Calculated properties

Calculations on Zr2B in C2/m with r2SCAN yield an imaginary part of the interband dielectric function at 0.5 eV of 41, an imaginary part of the interband dielectric function at 0.75 eV of 49, an imaginary part of the interband dielectric function at 1 eV of 51, an imaginary part of the interband dielectric function at 1.25 eV of 44, an imaginary part of the interband dielectric function at 1.5 eV of 34 and an imaginary part of the interband dielectric function at 2 eV of 23. With r2SCAN+rVV10, we obtain for monoclinic SSeSn₄Te₂ in P2/m an imaginary part of the interband dielectric function at 0.5 eV of 11, an imaginary part of the interband dielectric function at 0.75 eV of 16, an imaginary part of the interband dielectric function at 1 eV of 28, an imaginary part of the interband dielectric function at 1.25 eV of 34, an imaginary part of the interband dielectric function at 1.5 eV of 46 and an imaginary part of the interband dielectric function at 2 eV of 55. Calculations on trigonal NiO₆Pt₂ in P3̄1m with r2SCAN+U yield an imaginary part of the interband dielectric function at 3 eV of 5.8 and an imaginary part of the interband dielectric function at 5 eV of 8.7. Calculations on monoclinic WN (tungsten mononitride) in Cm with r2SCAN yield an imaginary part of the interband dielectric function at 0.5 eV of 15, an imaginary part of the interband dielectric function at 0.75 eV of 12, an imaginary part of the interband dielectric function at 1 eV of 12, an imaginary part of the interband dielectric function at 1.25 eV of 16, an imaginary part of the interband dielectric function at 1.5 eV of 13 and an imaginary part of the interband dielectric function at 2 eV of 12. Calculations on monoclinic CaMg₃Pt in P2₁/m with r2SCAN yield an imaginary part of the interband dielectric function at 0.5 eV of 94, an imaginary part of the interband dielectric function at 0.75 eV of 70, an imaginary part of the interband dielectric function at 1 eV of 36, an imaginary part of the interband dielectric function at 1.25 eV of 24, an imaginary part of the interband dielectric function at 1.5 eV of 15 and an imaginary part of the interband dielectric function at 2 eV of 9.3. With r2SCAN, we obtain for Chevrel-phase DyMo₆Se₈ an imaginary part of the interband dielectric function at 3 eV of 13 and an imaginary part of the interband dielectric function at 5 eV of 13. With r2SCAN, we obtain for monoclinic SZn₂Zr₄ in C2/m an imaginary part of the interband dielectric function at 3 eV of 11 and an imaginary part of the interband dielectric function at 5 eV of 7.0. Calculations on orthorhombic AgGeS₄Sn in Imma with r2SCAN yield an imaginary part of the interband dielectric function at 0.5 eV of 0.06, an imaginary part of the interband dielectric function at 0.75 eV of 2.3, an imaginary part of the interband dielectric function at 1 eV of 1.9, an imaginary part of the interband dielectric function at 1.25 eV of 0.50, an imaginary part of the interband dielectric function at 1.5 eV of 2.0 and an imaginary part of the interband dielectric function at 2 eV of 3.1.